Computed values

With r²SCAN, we obtain for hexagonal NaK5Se3 (P-62m, hexagonal) a unit cell volume (Z = 1) of 327.4 Å³.
Calculations on monoclinic TiZrHfTe6 (Cm, monoclinic) with rev-vdW-DF2 yield a cell volume of 517.5 Å³, a number of atoms in the cell of 18 and a volume per atom of 28.75 Å³.
With r2SCAN+U, we obtain for GaMo2O6 (Pc) a volume of the unit cell (Z = 2) of 196.2 Å³.
With PBEsol, we obtain for trigonal MgTi3Zr3Hf (P3m1, trigonal) a cell volume V (16 atoms) of 319.5 Å³ and a volume per atom of 19.97 Å³.